Task: estimate the DFT (r2SCAN) result for Bi3CoZr5 [P6_3/mcm, hexagonal].
Answer: EFG V_zz (Co) 1.34 ×10²¹ V/m², cobalt electric field gradient (EFG) asymmetry parameter 0.22, abs(C_Q) for Co 13.6 MHz, position of the highest-frequency peak in the cobalt NQR spectrum 2.91 MHz, EFG V_zz (Bi) -19.9 ×10²¹ V/m² and bismuth electric field gradient (EFG) asymmetry parameter 0.69